Simulation summary

formula, space group, functional, result
Bi₂O₆PbTi, No. 146, PBEsol, "volume of the conventional unit cell (hexagonal axes, Z = 3) 446.8 Å³"
Br₂InP₂V, No. 6, PBE+D3(BJ), volume of the conventional unit cell (Z = 1) 126.5 Å³
GaSr₂, No. 12, r2SCAN+rVV10, volume of the conventional unit cell 477.6 Å³; number of atoms in the cell 12
HoPd₂Si, No. 62, r2SCAN, volume of the conventional unit cell (Z = 4) 276.5 Å³
Tl2Sn2S3, C2/c, r2SCAN+rVV10, volume of the conventional unit cell 765.2 Å³; number of atoms in the cell 28
CaGeC, P4/nmm, MACE-MPA-0 (machine-learned potential), volume of the conventional unit cell 109.4 Å³; number of formula units Z 2
B₂Ir₂LaN, No. 139, PET-OMAD-S (machine-learned potential), volume of the conventional unit cell (Z = 2) 151.8 Å³; volume per atom 12.65 Å³
AgAu₆Fe₂, No. 12, MACE-MPA-0 (machine-learned potential), volume of the conventional unit cell 303.0 Å³; number of formula units Z 2
Pt₈WZn₂, No. 12, r2SCAN, volume of the conventional unit cell 329.3 Å³; number of formula units Z 2; volume per atom 14.97 Å³
Ge₅La₅Pt₂, No. 12, r2SCAN, volume of the conventional unit cell 610.3 Å³; number of atoms in the cell 24
λ-lanthanum borate, -, PBEsol, volume of the conventional unit cell (20 atoms) 242.3 Å³
CSi₇, No. 156, GFN1-xTB (tight binding), volume of the conventional unit cell (Z = 1) 154.3 Å³